Simulation summary

Crystal, Space group, Theory, Result
WO2F, "Pc, #7", r²SCAN+U, volume of the unit cell (16 atoms) 231.8 Å³; volume per atom 14.49 Å³
MnPd9Sn2, "P4/mmm, #123", DFT (r2SCAN), volume of the unit cell 187.8 Å³; number of atoms in the cell 12
Li3GaF6, C2/m, DFT (r2SCAN), volume of the unit cell (20 atoms) 198.0 Å³; volume per atom 9.900 Å³
NaLuRuH6, "F-43m, #216", DFT (r2SCAN), volume of the unit cell (36 atoms) 326.2 Å³
Ta6Ga5, "P6_3/mmc, #194", DFT (r2SCAN), volume of the unit cell 371.6 Å³; number of formula units Z 2; volume per atom 16.89 Å³
CdHg2ZnTe4, "Amm2, #38", DFT (LDA), volume of the unit cell 513.4 Å³; number of formula units Z 2
Fe5Ge, "P-3m1, #164", DFT (PBEsol), volume of the unit cell (6 atoms) 66.79 Å³
Co2VO4, P41, r²SCAN+U, volume of the unit cell (Z = 4) 295.4 Å³